Simulation summary

r2SCAN meta-GGA gives SrCaSi2F12 (R-3m) a cell volume V (hexagonal axes, 48 atoms) of 537.1 Å³. r2SCAN meta-GGA gives TiTaGe2Si2 (C2) a cell volume V of 180.8 Å³ and a number of formula units Z of 2. HSE06 hybrid DFT gives MnAlH₆ (R-3, #148) (remark: doubtful: it relaxed to a cell whose proportions differ from the given one's by over 8%) a unit cell volume (hexagonal axes) of 238.2 Å³, a number of atoms in the cell of 24 and a volume per atom of 9.924 Å³. r2SCAN meta-GGA predicts that ZnGaSnBi₃ (Imm2, #44) has a cell volume (12 atoms) of 407.2 Å³.